Computed values

Y5Au2Si2 in Cmce; DFT-r2SCAN; volume of the unit cell: 870.1 Å³; number of formula units Z: 4
NdIrGe2 in Immm; DFT-PBEsol; unit cell volume (Z = 8): 621.8 Å³; volume per atom: 19.43 Å³
CrPt5 in P4/mmm; MACE-MPA-0 (machine-learned potential); cell volume: 90.82 Å³; number of atoms in the cell: 6
Mg3O2 in P-3m1; DFT-r2SCAN; volume of the conventional unit cell (80 atoms): 937.6 Å³
Mg2STe in I-42d; SevenNet-l3i5+D3(BJ) (machine-learned potential); volume of the conventional unit cell (16 atoms): 429.9 Å³; volume per atom: 26.87 Å³
C7H15B10CoS2 in P-1; r2SCAN+rVV10; volume of the conventional unit cell: 703.5 Å³; number of formula units Z: 2
Al2SeS in P3m1; PBE+D3(BJ); cell volume V: 183.0 Å³; number of formula units Z: 2
Pt2Ni3 in I4/mmm; DFT-r2SCAN; conventional cell volume (10 atoms): 126.1 Å³
Ta3Sn in Pm-3n; DFT-r2SCAN; cell volume: 148.9 Å³; number of formula units Z: 2
MnPtCu14 in Amm2; DFT-r2SCAN; unit cell volume (Z = 2): 382.7 Å³
ZnSiN2 (zinc silicon nitride) in R3m; DFT-PBEsol; cell volume V (hexagonal axes, Z = 3): 125.6 Å³
Ga3In2S2 in R-3m; DFT-r2SCAN; unit cell volume (hexagonal axes, 21 atoms): 430.7 Å³
MgSiO3 (magnesium metasilicate) in Pnma; DFT-r2SCAN; unit cell volume: 171.2 Å³; number of formula units Z: 4; volume per atom: 8.560 Å³
BaCa3Sb2O in I4mm; DFT-HSE06; unit-cell volume: 399.6 Å³; number of atoms in the cell: 14
AuAg in Pm-3m; MS2; volume of the conventional unit cell: 33.99 Å³; number of formula units Z: 1; volume per atom: 16.99 Å³
CaMgBiCl in R-3m; vdW-DF3-opt1; unit cell volume (hexagonal axes): 659.1 Å³; number of atoms in the cell: 24
TaCu in R-3m; MACE-MPA-0 (machine-learned potential); unit cell volume (hexagonal axes): 91.62 Å³; number of atoms in the cell: 6
Ba3Pb2Nb4O15 in P3m1; DFT-r2SCAN; volume of the conventional unit cell: 337.8 Å³; number of atoms in the cell: 24
Hf5C4O in Immm; SevenNet-0 (machine-learned potential); unit-cell volume (20 atoms): 248.1 Å³
BaSrMn4N4 in P4/mmm; DFT-r2SCAN; cell volume V: 140.1 Å³; number of atoms in the cell: 10
NiMnTe in P4/nmm; DFT-r2SCAN; unit cell volume (6 atoms): 106.0 Å³
B2 zirconium cobalt; EAM (force field) (remark: not the ground state); unit cell volume: 32.13 Å³; number of atoms in the cell: 2
Ti2NbN3 in I4/mmm; DFT (LDA); unit cell volume (12 atoms): 114.8 Å³
In4Ag7AuBi2Sb2 in Cm; DFT-r2SCAN; cell volume V (Z = 2): 726.1 Å³